Computed values

CeB2C2 (space group P4/mbm)
functional: r2SCAN
volume of the conventional unit cell (Z = 2): 110.9 Å³